Zr$_3$Ni$_5$ (P4/mmm, tetragonal); r²SCAN; ⟨V$_{Bader}$⟩(Zr): 13.5 Å³; ⟨V$_{Bader}$⟩(Ni): 15.6 Å³
Ni3Ga4Al3 (Im-3m); r²SCAN; ρ$_{calc}$: 6.21 g/cc; ΔE vs. competing phases: 60 meV atom⁻¹; E$_{coh}$: 3.98 eV/atom; total density of states (TDOS) at E$_F$: 0.25 per eV per atom
Na$_3$TlF$_6$ (P2$_1$/c, monoclinic); r2SCAN+rVV10; shear modulus of elasticity: 20 GPa; elastic modulus: 52 GPa
BaTl2 (P63/mmc); r²SCAN; shear modulus of elasticity: 20.1 GPa; elastic modulus: 49.5 GPa; Poisson's ratio: 0.23; ρ$_{calc}$: 8.73 g/cc; incompressibility K: 29.5 GPa; universal elastic anisotropy index: 0.51
Mg$_2$HgZnSe$_4$ (I-42m, tetragonal), (100) facet, d$_{slab}$ = 11.9 Å; GGA-PBEsol; γ$_{surf}$: 0.79 J/m²
RbZn$_4$(BO$_3$)$_3$ (P2/c, monoclinic); r²SCAN; stiffness coefficient c$_{46}$: 5.4 GPa
K$_2$GeAs$_2$ (Ibam, orthorhombic), Sb atom occupying a Ge lattice site ($\mathrm{Sb_{Ge}}$); DD-RSH-CAM; (+1/0) CTL above the VBM: 1.23 eV; (+1/0) CTL below the CBM: 0.73 eV; (0/−1) CTL above the VBM: 1.72 eV; (0/−1) CTL below the CBM: 0.24 eV
CaLa$_2$AlO (P4/mmm, tetragonal); HSE; frequency of the lowest Γ-point optical mode (negative values denote imaginary frequencies): 87.79 1/cm
Al$_x$Ga$_{1-x}$N (x = 0.375)/Al$_x$Ga$_{1-x}$N (x = 0.25) heterostructure on a (0001) GaN substrate; HSE06+SOC; CBO (second layer relative to the first layer): -0.142 eV; calculated band gap of the first layer: 3.88 eV; calculated band gap of the second layer: 3.68 eV
cubic cadmium selenide (110)/yttrium oxide (110); r2SCAN+rVV10; ideal work of separation: 0.648 J/m²; shortest interfacial contact distance: 2.21 angstrom; interface dipole Δ: 1.45 eV
AgCu$_2$Cl$_6$ (P-1, triclinic); r2SCAN+rVV10; calculated E$_g$^dir: 0.75 eV
Rb$_2$Li$_2$TiS$_4$ (P4$_2$/mcm, tetragonal); r2SCAN+rVV10; ⟨V$_{Bader}$⟩(Rb): 28.1 Å³; ⟨V$_{Bader}$⟩(Li): 3.5 Å³; ⟨V$_{Bader}$⟩(Ti): 9.9 Å³; ⟨V$_{Bader}$⟩(S): 37.4 Å³